First-principles data

Within r2SCAN+U, a neutral oxygen vacancy defect (Vac_O) in cubic Ba₂NbWO₆ [Fm-3m] (O-rich) is found to have a Δμ_tot of 0.0 μ_B.